formula  symmetry  functional  remark  magnetic moment [μB per formula unit]
CuPdCo8Ni  Cm  HSE03  another spin order may be lower  16.62
PtAg₂F  R3m, no. 160  DFT (r2SCAN)  the magnetic order is undecided  0.31
LiLaNi  Cmcm, no. 63  DFT (r2SCAN)  -  0.00
MgHfZr  P4/nmm, no. 129  DFT (r2SCAN)  -  0.00
B₈SbAs₅P₂  Pm, no. 6  DFT (r2SCAN)  -  0.00
Sc4HfCu5  P4/mmm  DFT (r2SCAN)  -  0.34
CsNaLiAlO₃  Cc, no. 9  PBE0  -  0.00
Nb₂TiVSe₈  C2/m, no. 12  DFT (PBEsol)  another spin order may be lower  2.12
IrMo₂O₆  P4₂/mnm, no. 136  SCAN  the magnetic order is undecided  1.00
CuSb  Pmma, no. 51  DFT (r2SCAN)  -  0.00
SrGaSbO  P3m1, no. 156  DFT (r2SCAN)  -  0.00
ZrSnS4  P63/mmc  r2SCAN+rVV10  -  0.00
Nb3S2  I4/mmm  rev-vdW-DF2  -  0.00
tripotassium arsenide  R3m, no. 160  hybrid DFT (HSE06)  -  0.00
RaRhCuH₆  P6₃/m, no. 176  r2SCAN+rVV10  -  0.00
Hf₅Fe₄Ga  P4/mmm, no. 123  DFT (PBEsol)  another spin order may be lower  1.02